DFT (r2SCAN) gives ordered Ga0.5Al0.5N [P3m1, No. 156] (temperature: 300, grain: 20) a phonon thermal conductivity along the c axis at 300 K from r2SCAN Boltzmann transport calculations of 135.55 W/(m·K). DFT (r2SCAN) gives PdVB5P6O26 [P2, No. 3] (temperature: 300) a phonon thermal conductivity along the c axis at 300 K from r2SCAN Boltzmann transport calculations of 14.65 W/(m·K). DFT (r2SCAN) predicts that ordered Cd0.25Zn0.75Se [I-42m, No. 121] (temperature: 300) has a phonon thermal conductivity along the c axis at 300 K from r2SCAN Boltzmann transport calculations of 7.94 W/(m·K) and an increase in κL from natural abundance to isotopically pure at 300 K in r2SCAN of 2.7 %. DFT (r2SCAN) gives BeSiS3 [C2221, No. 20] (temperature: 300) a phonon thermal conductivity along the c axis at 300 K from r2SCAN Boltzmann transport calculations of 27.30 W/(m·K). DFT (r2SCAN) predicts that Mg2SiO4 [Fd-3m] (temperature: 300) has a phonon thermal conductivity along the c axis at 300 K from r2SCAN Boltzmann transport calculations of 33.36 W/(m·K). In experiments on Mg2SiO4 (forsterite, Pnma), the thermal conductivity is 5.06 W/(m K) (293 K). DFT (r2SCAN) predicts that sphalerite (ZnS) (temperature: 300) has a phonon thermal conductivity along the c axis at 300 K from r2SCAN Boltzmann transport calculations of 35.99 W/(m·K). In experiments on it, the thermal conductivity is 0.27 W/(cm K) (cubic, 300 K). r²SCAN+rVV10 gives Cs5SnP3 [P21/c, No. 14] (temperature: 300) a phonon thermal conductivity along the c axis at 300 K from r2SCAN Boltzmann transport calculations of 0.27 W/(m·K). DFT (r2SCAN) predicts that half-Heusler TiPtSn [F-43m, No. 216] (temperature: 300) has a phonon thermal conductivity along the c axis at 300 K from r2SCAN Boltzmann transport calculations of 18.92 W/(m·K) and an increase in κL from natural abundance to isotopically pure at 300 K in r2SCAN of 2.7 %. DFT (r2SCAN) predicts that Ca2HgCdSe4 [I-42m, No. 121] (temperature: 300) has a phonon thermal conductivity along the c axis at 300 K from r2SCAN Boltzmann transport calculations of 0.68 W/(m·K). DFT (r2SCAN) gives SrLaAlO4 [P21/c] (temperature: 300) a phonon thermal conductivity along the c axis at 300 K from r2SCAN Boltzmann transport calculations of 2.29 W/(m·K). In experiments on SrLaAlO4 (I4/mmm), the thermal conductivity is 6.1 W/(m K) (single crystal, Yb-doped laser crystal). DFT (r2SCAN) predicts that cubic YOF [F-43m, No. 216] (temperature: 300, grain: 20) has a phonon thermal conductivity along the c axis at 300 K from r2SCAN Boltzmann transport calculations of 13.74 W/(m·K). DFT (r2SCAN) predicts that Ag2MgSnSe4 [I-4, No. 82] (temperature: 300) has a phonon thermal conductivity along the c axis at 300 K from r2SCAN Boltzmann transport calculations of 0.57 W/(m·K). DFT (r2SCAN) predicts that Ga2AlO4 [C2/m, No. 12] (temperature: 300) has a phonon thermal conductivity along the c axis at 300 K from r2SCAN Boltzmann transport calculations of 9.68 W/(m·K). DFT (r2SCAN) gives Ga2GeAs2 [R3m] (temperature: 300) a phonon thermal conductivity along the c axis at 300 K from r2SCAN Boltzmann transport calculations of 32.00 W/(m·K). DFT (r2SCAN) predicts that ZrPtGe [P63mc, No. 186] (temperature: 300) has a phonon thermal conductivity along the c axis at 300 K from r2SCAN Boltzmann transport calculations of 4.93 W/(m·K). DFT (r2SCAN) predicts that Sr4Ag2HgCd3V6O24 [C2/c, No. 15] (temperature: 300) has a phonon thermal conductivity along the c axis at 300 K from r2SCAN Boltzmann transport calculations of 0.88 W/(m·K).